Calculated properties

Q: What does GGA-PBE give for Al2YLaO6 (space group Imm2)?
A: The conventional cell volume is 216.3 Å³ and the number of formula units Z is 2.